Simulation summary

Li2Ba2SbAs (P-6m2), O on As's site, in the growth that favours it most by r²SCAN+rVV10 with HSE06 band edges → formation energy at the VBM for charge state +1 1.17 eV
MgSiO3 (Pbca), Mg vacancy, site 8c at 0.14 0.12 0.51, in the growth that favours it most by r²SCAN with HSE06 band edges → formation energy at the VBM for charge state +2 4.23 eV, formation energy at the VBM for charge state 0 4.68 eV, formation energy at the VBM for charge state -1 5.24 eV, formation energy at the VBM for charge state -2 8.16 eV
Ca<sub>2</sub>Bi<sub>2</sub>Se<sub>5</sub> (P-3m1), Li substitutional on Ca, at the defect's most favorable μ limit by r²SCAN+rVV10 with HSE06 band edges → formation energy at the VBM for charge state 0 0.50 eV, formation energy at the VBM for charge state -1 0.51 eV
In<sub>2</sub>Ti<sub>2</sub>O<sub>7</sub> (C2/m), Ti vacancy, at the defect's most favorable μ limit by r²SCAN with HSE06 band edges (remark: further charges may be stable) → formation energy at the VBM for charge state +3 0.99 eV, formation energy at the VBM for charge state +2 2.36 eV, formation energy at the VBM for charge state +1 3.80 eV, formation energy at the VBM for charge state 0 6.02 eV, formation energy at the VBM for charge state -1 8.49 eV